Calculated properties

When orthorhombic TlAgS [Pnma] is calculated with HSE06+D3, the bulk modulus in HSE06 is 58 GPa, the shear modulus in HSE06 is 18 GPa, the Young's modulus in HSE06 is 49 GPa, the mean sound speed is 1.603 km/s and the shear modulus of the softest plane and direction is 11.7 GPa.

We ran hybrid DFT (HSE06) on tetragonal Zr2Ge [I4/mcm] and found that its bulk modulus in HSE06 is 131 GPa, its shear modulus in HSE06 is 95 GPa and its Young's modulus in HSE06 is 230 GPa.

In the lab, MgAl2O4 (Fd-3m) shows a bulk modulus of 194 GPa (spinel, high-pressure structure study), a shear modulus of 108.2 GPa (300 K) and a Young's modulus of 238 GPa (ceramic). When normal spinel MgAl2O4 is calculated with hybrid DFT (HSE06), the bulk modulus in HSE06 is 202 GPa, the shear modulus in HSE06 is 107 GPa and the Young's modulus in HSE06 is 272 GPa.